Calculated properties

PBEsol predicts that CaCd2ZnO4 (space group P3m1) has a unit cell volume of 122.1 Å³, a number of atoms in the cell of 8 and a volume per atom of 15.26 Å³. PBEsol gives rhombohedral Mo3Se4 (space group R-3) a unit cell volume (hexagonal axes) of 868.1 Å³ and a number of atoms in the cell of 42. PBE predicts that monoclinic AgMn14Li3 (space group Cm) has a unit cell volume (36 atoms) of 457.9 Å³ and a volume per atom of 12.72 Å³. r2SCAN+rVV10 gives tetragonal Au3Na7O2 (space group I4/mmm) a unit cell volume (Z = 2) of 476.6 Å³ and a volume per atom of 19.86 Å³.